PBEsol predicts that Nb2Mo3 (11-20) in R-3m, No. 166 (9.0 Å film) has a γ_surf of 2.9 J/m2.
r2SCAN gives TiNbMoZn in P4mm, No. 99 a real part of the relative permittivity at 633 nm of 1.7 and a dielectric loss factor ε″ at 633 nm wavelength of 25.
r2SCAN predicts that Ni2RhPt8 in P-1 has a computed energy gap including spin-orbit interaction of 0.00 eV.
r²SCAN+rVV10 predicts that MgLuNO in P4/mmm, No. 123 has an electron band mass of 0.23 m_0.
r2SCAN predicts that Sr4Pt3Zn in Pmm2, No. 25 has a minimum platinum–zinc bond distance d_min of 2.54 Å, a smallest platinum–platinum separation d_min of 2.81 Å and a minimum strontium–platinum bond distance d_min of 3.08 Å.
r2SCAN predicts that In5AlP3As3 in P3m1, No. 156 has a frequency of the lowest Γ-point optical mode (negative values denote imaginary frequencies) of 32.87 1/cm, a direction-averaged lattice contribution to the thermal conductivity at room temperature of 23.55 W m⁻¹ K⁻¹, a κ_lat ⊥ c at room temperature of 26.60 W m⁻¹ K⁻¹ and an average κL at room temperature (isotopically pure) of 23.62 W m⁻¹ K⁻¹.
HSE06 gives Ni4NbV3 in I4/mmm a ΔEf of -0.1 eV/atom.
r2SCAN gives WMoCr in Amm2, No. 38 an abs(m_spin) on W (SOC) of 0.18 μB.
r2SCAN predicts that EuMgAg5 in I-4m2, No. 119 has a Eu 5d orbital occupancy per atom of 1.9, an occupied Eu 5d band centre relative to EF of -2.70 eV, a Eu 4f orbital occupancy per atom of 6.9, an occupied Eu 4f band centre relative to EF of -0.35 eV, an Ag 4d orbital occupancy per atom of 9.8 and an occupied Ag 4d band centre relative to EF of -4.97 eV.
r²SCAN+rVV10 predicts that C16H14N2O10 in P-1, No. 2 has an electric field gradient Vzz at N of -11.0 ×10²¹ V/m², an EFG asymmetry parameter η at the N site of 0.37, a N quadrupolar coupling magnitude of 5.43 MHz and a N NQR frequency ν_NQR (highest line) of 4.58 MHz.
r2SCAN gives TiMn2Fe in F-43m, No. 216 a Ti 3d orbital occupancy per atom of 3.1, an occupied Ti 3d band centre relative to EF of -2.07 eV, a Mn 3d orbital occupancy per atom of 5.6, an occupied Mn 3d band centre relative to EF of -3.15 eV, a Fe 3d orbital occupancy per atom of 7.0 and an occupied Fe 3d band centre relative to EF of -1.68 eV.
r2SCAN gives CaTa4Se8 in R-3m, No. 166 a ρλ figure of merit along the worst transport axis of 123 ×10⁻¹⁶ Ω m².
r2SCAN gives La2NiSnN in P2_1/m, No. 11 a shear modulus of 31.5 GPa, a Young's modulus (Y) of 83.1 GPa, a Poisson's coefficient ν of 0.32, a calculated density of 6.80 g/cm³, a K of 76.0 GPa and a universal elastic anisotropy index of 0.60.
r2SCAN gives KNaGdTaO5 in P4/nmm a net magnetic moment μ of 0.8 μ_B/atom.
r²SCAN+U gives Na3Mg2WO6 in C2/m, No. 12 an electron band mass of 4.70 m_0.
r2SCAN gives SrCu2O2 in I4_1/amd, No. 141 (remark: without LO-TO splitting) a highest-frequency Γ mode without LO–TO splitting of 609 1/cm.